- PtRh2Ta (space group P4/mmm): r²SCAN C11 444 GPa, C12 211 GPa, C13 215 GPa, C33 437 GPa, C44 183 GPa, C66 177 GPa